First-principles data

Within DFT (r2SCAN), monoclinic Y$_5$Cu (C2/m) is found to have an electric field gradient V$_{zz}$ at Cu of -2.09 ×10²¹ V/m², a Cu quadrupolar asymmetry parameter η$_Q$ of 0.63, a magnitude of the Cu quadrupole coupling constant of 11.1 MHz and a highest ν$_{NQR}$(Cu) of 5.92 MHz. Within DFT (r2SCAN), tetragonal MgIr$_4$Zn$_2$Ga (P4/mmm) is found to have a bulk modulus B$_0$ of 214 GPa. Within SG4, monoclinic KRbNa$_2$ZrTe$_4$ (P2) is found to have an orientationally averaged effective hole mass (harmonic average) of 0.889 m0. monoclinic YScO$_2$Se (P2$_1$/m) was studied in DFT (r2SCAN), where its frequency of the strongest IR mode equals 382 cm-1, its infrared intensity I$_{IR}$ of the strongest IR-active phonon equals 1444 km/mol, its total infrared absorption intensity equals 4466 km/mol and its highest polar LO phonon frequency equals 619 cm-1. orthorhombic BaYSi$_4$ (Pbam) was studied in DFT (r2SCAN), where its plasma frequency equals 2.34 eV, its RMS Fermi velocity equals 3.38 ×10⁵ m/s, its resistivity–mean free path product (ρλ) equals 34.2 ×10⁻¹⁶ Ω m², its ω$_p$,min equals 2.08 eV, its maximum plasma frequency equals 2.49 eV and its resistivity × MFP along the best axis equals 30.8 ×10⁻¹⁶ Ω m². Within DFT (r2SCAN), ErNi3Al9 (R32) is found to have a stiffness coefficient c$_{11}$ of 234 GPa, a stiffness coefficient c$_{12}$ of 67.0 GPa, a stiffness coefficient c$_{13}$ of 47.9 GPa, a stiffness coefficient c$_{33}$ of 245 GPa, a stiffness coefficient c$_{44}$ of 84.3 GPa and a stiffness coefficient c$_{14}$ of 0.2 GPa. Within DFT (r2SCAN), tetragonal La$_2$Au$_3$GaAl$_4$ (P$\bar{4}$m2) (remark: metallic, and in good metals electrons carry most of the heat) is found to have a κ$_e$ (Wiedemann–Franz, 300 K) of 38 W m⁻¹ K⁻¹, a Pugh's ratio B/G of 2.19, a longitudinal sound velocity of 4.34 km s⁻¹, a v$_t$ of 2.31 km s⁻¹, an average sound velocity of 2.59 km s⁻¹, a θ$_D$ of 281 K and a minimum lattice thermal conductivity κ$_{min}$ of 0.66 W m⁻¹ K⁻¹. Sn5TeSe4 (C2/m) was studied in r²SCAN + SOC (remark: The undoped crystal's own electrons and holes change the coefficient by 10 μV/K or more up to 10¹⁸ per cm³ at 300 K, up to 10¹⁹ at 600 K and up to 10²⁰ at 900 K, and the second set's often at heavier doping and lower temperature too. Those values, of which some even have their sign reversed, hang on the gap, and on giving electrons and holes the same relaxation time. r2SCAN usually makes a gap too narrow. HSE06 gives these bands a gap of 0.14 eV), where its thermoelectric power of the undoped crystal at 300 K with density-of-states scattering equals 71 μV/K, its thermoelectric power of the undoped crystal at 600 K with density-of-states scattering equals 72 μV/K and its thermoelectric power of the undoped crystal at 900 K with density-of-states scattering equals 61 μV/K. Within r²SCAN+rVV10 shifted to the HSE06 gap, monoclinic AgCdGaTe$_3$ (Cm) is found to have a calculated absorption threshold measured from the band-gap energy of 0.12 eV, a direct absorption onset at α = 10 μm⁻¹ of 2.28 eV, a 589 nm absorption coefficient due to k-conserving transitions of 8.9 per μm and a theoretical maximum power conversion efficiency of a 0.5 μm thick solar cell from direct absorption of 22.1 %. monoclinic Sr$_2$Zn$_3$Al$_2$ (C2/m) was studied in DFT (r2SCAN), where its Fermi-level density of states equals 0.40 per eV per atom. Within RPA+ on r²SCAN's orbitals, fluorine hopping between interstitial positions in α-quartz GeO$_2$ (singly positive) (remark: this method missed its lab check) is found to have a ΔE$_m$ ([0 0 1] direction) of 1.21 eV. Within DFT (r2SCAN), monoclinic Ag$_2$TeS$_3$ (C2/c) is found to have a DOS at the Fermi level (SOC included) of 0.03 per eV per atom.